Crystal & Space group & System & Functional & Remark & Result \\
\hline
monoclinic hafnium(IV) oxide & #14 & holes & PBEsol on HSE06 bands + spin-orbit coupling & At their thermal speed the carriers would travel less than 0.5 nm between collisions, so transport in bands, which the calculation assumes, doesn't hold & carrier drift mobility (300 K) 4.7 cm² V⁻¹ s⁻¹; 300 K thermoelectric weighted mobility (μ$_{W}$) 31 cm² V⁻¹ s⁻¹; D(300 K) 0.12 cm²/s; momentum scattering time (300 K) 6.6 fs; percentage of resistivity due to acoustic-phonon scattering, rounded to the nearest 5 percent 10; conductivity mass (300 K) 2.5 m_e \\
α-dibismuth triselenide & - & electrons & PBEsol on HSE06 bands + spin-orbit coupling & The mobility isn't shown to be converged with the carriers' mesh of wavevectors & carrier drift mobility (300 K) 910 cm² V⁻¹ s⁻¹; 300 K thermoelectric weighted mobility (μ$_{W}$) 69 cm² V⁻¹ s⁻¹; D(300 K) 24 cm²/s; momentum scattering time (300 K) 72 fs; conductivity mass (300 K) 0.14 m_e; multivalley density of states effective mass (300 K) 0.18 m_e \\